DFT results

compound  space group  case  theory  result
monoclinic Mg8NiGa2  C2/m  -  r2SCAN  elastic constant (C46) -3.0 GPa
KF·2H2O  Pmc21  F vacancy  DD-RSH-CAM  transition level above valence band (+1/-1) 9.00 eV; transition level below conduction band (+1/-1) 2.60 eV